Calculated properties

r²SCAN gives HgTiO3 (R-3c) a gap slope with pressure of 12.8 meV/GPa, a computed gap slope with log volume of -2.61 eV, a computed least direct gap slope with log volume of -2.61 eV and a hydrostatic bulk modulus of 204 GPa.

r²SCAN predicts that Ba2EuTaO6 (R-3) has a gap slope with pressure of 11.3 meV/GPa, a computed gap slope with log volume of -1.56 eV, a computed least direct gap slope with log volume of -1.19 eV, a log moment slope with log volume of 0.13 and a hydrostatic bulk modulus of 139 GPa.